## MgPd2Al5 (Immm)
r2SCAN results
Fermi-level density of states: 0.36 per eV per atom

## monoclinic Ni3Pt2Ti4 (#12)
r2SCAN results
Fermi-level density of states: 0.91 per eV per atom

## tetragonal As3Ca2GaNi4 (#115)
r2SCAN results
Fermi-level density of states: 0.60 per eV per atom

## tetragonal Nb2RhTa2 (#139)
r2SCAN results
Fermi-level density of states: 0.61 per eV per atom

## orthorhombic Co3PdRh (#63)
r2SCAN results
Fermi-level density of states: 0.75 per eV per atom

## monoclinic MnPtZn4 (#11)
r2SCAN results
Fermi-level density of states: 0.28 per eV per atom

## tetragonal GaMgSr2 (#123)
r2SCAN results
Fermi-level density of states: 0.66 per eV per atom

## cubic CoFeHfSn (#216)
r2SCAN results
Fermi-level density of states: 0.30 per eV per atom

## tetragonal Pd6YZr (#123)
r2SCAN results
Fermi-level density of states: 0.19 per eV per atom

## tetragonal CuHf3Mn2 (#123)
r2SCAN results
Fermi-level density of states: 0.90 per eV per atom

## monoclinic C3Cr4Ge3Ta2 (#15)
r2SCAN results
Fermi-level density of states: 0.55 per eV per atom

## Ca2Pt4Ga3Sb (P-4m2)
r2SCAN results
Fermi-level density of states: 0.48 per eV per atom

## tetragonal Ca2Ge4Ir3Pt (#115)
r2SCAN results
Fermi-level density of states: 0.54 per eV per atom

## monoclinic Ag2Au3Mg2 (#12)
r2SCAN results
Fermi-level density of states: 0.25 per eV per atom

## trigonal Bi2Li3Tb (#164)
r2SCAN results
Fermi-level density of states: 0.021 per eV per atom

## monoclinic MgN3O9 (#9)
r2SCAN results
Fermi-level density of states: 0.45 per eV per atom

## tetragonal FeMnTi6 (#139)
r2SCAN results
Fermi-level density of states: 0.73 per eV per atom

## triclinic C10H8AgN2O10V4 (#2)
r2SCAN+rVV10 results
Fermi-level density of states: 0.065 per eV per atom

## orthorhombic BCoMn (#69)
r2SCAN results
Fermi-level density of states: 0.35 per eV per atom

## monoclinic C3Nb4Sc2Si3 (#15)
r2SCAN results
Fermi-level density of states: 0.35 per eV per atom

## orthorhombic BaIn6Pd6 (#71)
r2SCAN results
Fermi-level density of states: 0.47 per eV per atom

## La3YCu2 (Pmc21)
r2SCAN results
Fermi-level density of states: 0.85 per eV per atom

## hexagonal Ba2YZn6 (#191)
r2SCAN results
Fermi-level density of states: 0.80 per eV per atom

## orthorhombic Ca2Ga3Pt4 (#64)
r2SCAN results
Fermi-level density of states: 0.33 per eV per atom

## tetragonal CaNiP2Ru (#119)
r2SCAN results
Fermi-level density of states: 0.32 per eV per atom

## monoclinic CuGe2Zr2 (#12)
r2SCAN results
Fermi-level density of states: 0.44 per eV per atom

## trigonal As4Ca3Co2Cu2 (#164)
r2SCAN results
Fermi-level density of states: 0.32 per eV per atom

## CuRh5S8 (F-43m)
r2SCAN results
Fermi-level density of states: 0.44 per eV per atom

## orthorhombic GePd2Sr2 (#43)
r2SCAN results
Fermi-level density of states: 0.10 per eV per atom

## CeNi9Si2 (I41/amd)
r2SCAN results
Fermi-level density of states: 0.56 per eV per atom

## Hf4ZnC2S (P-6m2)
r2SCAN results
Fermi-level density of states: 0.39 per eV per atom

## tetragonal Bi3CrPd12 (#123)
r2SCAN results
Fermi-level density of states: 0.36 per eV per atom